Computed values

| Crystal | Space group | System | Theory | Average Mössbauer isomer shift (IS) referenced to InSb [mm/s] |
|---|---|---|---|---|
| BiSb<sub>7</sub> | Pm | 121Sb Mössbauer effect | r2SCAN+rVV10 | -2.59 |